crystal & space group & theory & result \\
\hline
alpha-magnesium orthogermanate & - & a calculation of effective masses (r2SCAN on HSE06's structure, without spin-orbit coupling) & electron effective mass in the lightest direction 0.37 mₑ; maximum directional electron effective mass 0.44 mₑ; electron effective mass for density of states calculations 0.40 mₑ; splitting between the lowest and next conduction bands at the conduction band minimum 1.82 eV; minimum CB to CB+1 separation ΔE$_{min}$ around the CBM 1.40 eV; energy of the lowest opposite-spin conduction state above the conduction band minimum 0.00 eV \\
AlAsO$_4$ (aluminium arsenate) & I$\bar{4}$ & DFT (r2SCAN) & electron effective mass in the lightest direction 0.54 mₑ; maximum directional electron effective mass 0.58 mₑ; splitting between the lowest and next conduction bands at the conduction band minimum 3.92 eV; minimum CB to CB+1 separation ΔE$_{min}$ around the CBM 3.84 eV; energy of the lowest opposite-spin conduction state above the conduction band minimum 0.00 eV; smallest principal effective mass of holes 14.23 mₑ \\